ZnCd₄Se₂Te₃ in Cm by r2SCAN meta-GGA → volume 31 Å³ per atom
Mg2PdCu in P4/mmm by r2SCAN meta-GGA → colour CIELAB (L*) 85, colour CIELAB (a*) 8, colour CIELAB (b*) 2, colour CIELAB (C*) 8
Co₂Ni₅Pd₂ in C2/m by r2SCAN+SOC → orbital moments (spins along b, Co) 0.079 μB
EuMgCdAs₂ in P3m1 by r2SCAN meta-GGA → reflectance (450 nm) 40 %, reflectance (550 nm) 33 %, reflectance (633 nm) 30 %, reflectance (650 nm) 30 %
Ti₄MoBi in C2/m, (010)-oriented surface, film 3.4 angstroms in thickness by DFT (PBEsol) → surface energy 2.0 J/m²
BaSrPH in Amm2 by r2SCAN+rVV10 → formation energy -1.0 eV per atom
Sc₄Bi₃Te in Cmmm by r2SCAN+rVV10 → colour CIELAB (L*) 71, colour CIELAB (a*) 0.00, colour CIELAB (b*) -1, colour CIELAB (C*) 1
Mg₅Au₆ in Immm by r2SCAN meta-GGA → plasma frequency 6.73 eV, rms Fermi velocity 10.9 ×10⁵ m/s, resistivity times mean free path 12.4 ×10⁻¹⁶ Ω m², lowest plasma frequency 5.81 eV, highest plasma frequency 7.28 eV, resistivity times mean free path along best axis 10.7 ×10⁻¹⁶ Ω m²
ZrTi₂Co₂ in Cmc2₁ by r2SCAN meta-GGA → states at the Fermi level per eV per atom of its element (Zr 4d) 0.96, states at the Fermi level per eV per atom of its element (Ti 3d) 0.73, states at the Fermi level per eV per atom of its element (Co 3d) 0.54
HfVW2 in F-43m by HSE06 hybrid DFT → computed band gap 0.0 eV
Cd₂VCl₆ in R3̄ by r2SCAN+U+rVV10 → electron mass (in the ab plane) 0.48 m_e, electron mass (along c) 0.49 m_e
Sc4Se5 in C2/m by r2SCAN+rVV10 → volume 22 Å³ per atom